| compound | symmetry | method | result |
|---|---|---|---|
| strontium nitride hydride | R-3m | DFT-PBE | cell volume (hexagonal axes, Z = 3) 241.4 Å³ |
| S2TeY2 | Immm | r2SCAN+rVV10 | conventional cell volume (Z = 2) 298.7 Å³ |
| AsGaPTl | R3m | DFT-PBEsol | cell volume V (hexagonal axes) 298.0 Å³; number of atoms in the cell 12 |
| MgO4TlV | P31c | DFT (r2SCAN) | unit cell volume 241.9 Å³; number of formula units Z 2 |
| Se4TiZr | P2/m | PBE+D3(BJ) | unit-cell volume 134.2 Å³; number of formula units Z 1 |
| AgBaHfNaS4 | P-421m | DFT (r2SCAN) | unit-cell volume (16 atoms) 412.4 Å³; volume per atom 25.77 Å³ |
| potassium hexafluoroniobate(V) | R3m | DFT-PBE | unit cell volume (hexagonal axes) 708.5 Å³; number of atoms in the cell 24 |
| AlBiSe3 | C2/m | rVV10 | cell volume V (Z = 4) 592.9 Å³; volume per atom 29.65 Å³ |
| Be4SeO3 | P-43m | SevenNet-0 (machine-learned potential) | unit cell volume 76.24 Å³; number of atoms in the cell 8 |
| Ba2GeHfO6 | Fm-3m | hybrid DFT (HSE06) | cell volume V 521.2 Å³; number of atoms in the cell 40 |
| K2Cu2TiS4 | P42/mcm | r2SCAN+rVV10 | cell volume V (Z = 2) 384.5 Å³ |
| V4CoAg | P4/mmm | DFT-PBEsol | unit-cell volume 78.41 Å³; number of formula units Z 1 |
| phenakite (beryllium orthosilicate) | - | PET-OMATPES (a learned potential that was trained on r2SCAN), at its own relaxed structure and not DFT's | unit-cell volume (hexagonal axes) 1111 Å³; number of formula units Z 18 |
| In3B4P4As3 | R3m | HSE12s | unit-cell volume (hexagonal axes, 42 atoms) 727.1 Å³ |
| Pd4Sn3Y | Pm | DFT (r2SCAN) | conventional cell volume (8 atoms) 155.2 Å³ |
| Sb5Ga3As8 | Pmm2 | DFT (r2SCAN) | conventional cell volume (Z = 1) 444.5 Å³ |
| InKSe2 | C2/c | BEEF-vdW | unit cell volume 2177 Å³; number of formula units Z 16 |
| Br3IPd2Te2 | Pm | rVV10 | conventional cell volume 227.1 Å³; number of formula units Z 1; volume per atom 28.39 Å³ |
| F2O6V2Zr | P-3m1 | DFT (r2SCAN) | cell volume V 178.1 Å³; number of atoms in the cell 11 |
| molybdenum monoarsenide | I41md | revPBE | volume of the conventional unit cell (Z = 4) 132.9 Å³; volume per atom 16.62 Å³ |
| AuGeHf4N2 | P-6m2 | MACE-MPA-0 (machine-learned potential) | unit cell volume 124.6 Å³; number of atoms in the cell 8 |
| In4PSb3 | Amm2 | DFT (r2SCAN) | volume of the unit cell 523.7 Å³; number of atoms in the cell 16; volume per atom 32.73 Å³ |
| BaO6PtRu | P-31c | DFT-PBEsol | cell volume V (Z = 2) 267.1 Å³ |
| AlBaGaPo4 | I222 | hybrid DFT (HSE06) | cell volume (Z = 2) 534.6 Å³; volume per atom 38.19 Å³ |